First-principles data

With r²SCAN, we obtain for Sc3InO in Pm-3m a mean atomic volume of 17 Å³/atom.

With MS0, we obtain for CuBO2 in I-42d a mean atomic volume of 8 Å³/atom.